DFT results

Crystal; Space group; Functional; Result
Ba2HfTaO6; Fm-3m; PBEsol; "unit cell volume 554.8 Å³; number of atoms in the cell 40"
InLiZnS2; I-4m2; WC; "unit cell volume (Z = 2) 196.6 Å³; volume per atom 19.66 Å³"
BaSrPb2O6; Imm2; PBE; "cell volume V 322.5 Å³; number of formula units Z 2"
Bi4SnSiO10; Cm; HSE06; volume of the unit cell (32 atoms) 491.0 Å³
Ag2ZnF4; Fd-3m; r2SCAN; "volume of the unit cell 849.0 Å³; number of atoms in the cell 56; volume per atom 15.16 Å³"
Ta4Sn; C2/m; r2SCAN; "volume of the unit cell (Z = 2) 187.2 Å³; volume per atom 18.72 Å³"
IrSnS; P21/c; r2SCAN; volume of the conventional unit cell (Z = 4) 226.5 Å³
Sn2PbC; I-42d; PBEsol; conventional cell volume (Z = 4) 392.9 Å³
NiGa2GeO6; C2/c; r2SCAN+U; "cell volume 415.2 Å³; number of atoms in the cell 40"
cubic Laves phase LaIr2; -; PET-OMATPES (a learned potential that was trained on r2SCAN), at its own relaxed structure and not DFT's; "unit-cell volume 457.7 Å³; number of atoms in the cell 24"
Ti5WSi4; P4/m; r2SCAN; "unit-cell volume 148.5 Å³; number of formula units Z 1"
SnZr3CGe3; P3m1; PBEsol; "unit cell volume (Z = 1) 162.2 Å³; volume per atom 20.28 Å³"